Simulation summary

CaVO(PO4) (space group C2/c)
functional: r²SCAN+U
conventional cell volume: 367.0 Å³
number of formula units Z: 4

Na2HgSiS2Se2 (space group Fmm2)
functional: r²SCAN+SOC
conventional cell volume (Z = 4): 837.9 Å³

Sr2Pt5Ge4 (strontium platinum germanide) (space group Fmmm)
functional: r2SCAN
conventional cell volume: 883.5 Å³
number of formula units Z: 4

YSc2InN4 (yttrium scandium indium nitride) (space group I-4m2)
functional: PET-OMat-S (machine-learned potential)
conventional cell volume (16 atoms): 204.2 Å³
volume per atom: 12.76 Å³

Pd-Cu-Ga compound PdCuGa2 (space group P4/mmm)
functional: r2SCAN
conventional cell volume (Z = 1): 55.85 Å³

Ta-Sn-Pb compound Ta6SnPb (space group F4132)
functional: PBEsol
conventional cell volume: 1183 Å³
number of atoms in the cell: 64

PtHgO2 (space group P21/c)
functional: SevenNet-0 (machine-learned potential)
remark: doubtful: it relaxed to a cell whose proportions differ from the given one's by over 8%
conventional cell volume (8 atoms): 124.3 Å³
volume per atom: 15.54 Å³

MnFeNi2 (space group Pmmm)
functional: PBEsol
remark: not the ground state
conventional cell volume: 42.49 Å³
number of atoms in the cell: 4
volume per atom: 10.62 Å³

HgPbSe2 (space group P-4m2)
functional: PBEsol
conventional cell volume: 134.6 Å³
number of atoms in the cell: 4
volume per atom: 33.65 Å³

MgCo2Sn2S2 (magnesium cobalt tin sulfide) (space group C2/m)
functional: PBE
conventional cell volume (Z = 2): 247.7 Å³
volume per atom: 17.70 Å³

indium antimonide (InSb) (space group Cmcm)
functional: HSE06
conventional cell volume: 672.3 Å³
number of formula units Z: 12
volume per atom: 28.01 Å³

cesium dichloroiodide (CsICl2) (space group R-3m)
functional: PBEsol
conventional cell volume (hexagonal axes, 12 atoms): 412.6 Å³

MgRhZn (space group Pm)
functional: PET-MAD-S 1.6 (machine-learned potential)
conventional cell volume (6 atoms): 87.36 Å³
volume per atom: 14.56 Å³

SnMo3O8 (tin molybdenum oxide) (space group P3m1)
functional: HSE06
conventional cell volume (Z = 1): 133.8 Å³

AlNbN2 (space group P63/mmc)
functional: r2SCAN
conventional cell volume (Z = 2): 75.60 Å³
volume per atom: 9.450 Å³

ferric oxide (Fe2O3) (space group R-3)
functional: r²SCAN+U
conventional cell volume (hexagonal axes, Z = 6): 319.8 Å³

Pb2SnZr3O9 (lead tin zirconium oxide) (space group P-3m1)
functional: MACE-MPA-0 (machine-learned potential)
conventional cell volume: 225.3 Å³
number of formula units Z: 1

TaPt2Se6 (space group P-3m1)
functional: rev-vdW-DF2
conventional cell volume (Z = 1): 196.7 Å³
volume per atom: 21.86 Å³

Hf5ON4 (space group I4/m)
functional: r2SCAN
conventional cell volume (20 atoms): 232.4 Å³

Nb7Ti (space group I4/mmm)
functional: HSEsol
conventional cell volume (Z = 2): 277.6 Å³

Nd6Mg3O2N2Se6F2 (space group P-1)
functional: r2SCAN
conventional cell volume: 426.5 Å³
number of atoms in the cell: 21

BaEuPBr (space group R3m)
functional: r²SCAN+rVV10
conventional cell volume (hexagonal axes): 389.2 Å³
number of formula units Z: 3
volume per atom: 32.43 Å³

Ni-Zn-Al compound Ni6Zn2Al (space group P-62m)
functional: r2SCAN
conventional cell volume (Z = 1): 101.4 Å³

CuAu-I GaAlAs2
functional: r2SCAN
conventional cell volume: 91.28 Å³
number of formula units Z: 1
volume per atom: 22.82 Å³

In3BN2As2 (space group Cm)
functional: PET-MAD-S 1.6 (machine-learned potential)
conventional cell volume: 289.4 Å³
number of formula units Z: 2

PbTe2 (lead telluride) (space group I4/mcm)
functional: PBEsol
conventional cell volume: 385.1 Å³
number of formula units Z: 4

CsCoTi2O6 (cesium cobalt titanium oxide) (space group Immm)
functional: r²SCAN+rVV10
conventional cell volume: 557.6 Å³
number of formula units Z: 4

In5P4As (space group I-4)
functional: GFN1-xTB (tight binding)
conventional cell volume: 537.1 Å³
number of formula units Z: 2

CsBa2Fe2F11 (cesium barium iron fluoride) (space group I4/mmm)
functional: r²SCAN+U
conventional cell volume (32 atoms): 558.4 Å³

Au-Zn compound AuZn3 (space group Pm-3n)
functional: r2SCAN
conventional cell volume (32 atoms): 483.8 Å³
volume per atom: 15.12 Å³

antiperovskite Fe3RhN
functional: r2SCAN
conventional cell volume: 56.35 Å³
number of formula units Z: 1

KTlO2 (potassium thallium oxide) (space group R-3m)
functional: PBEsol
conventional cell volume (hexagonal axes, Z = 3): 186.4 Å³
volume per atom: 15.54 Å³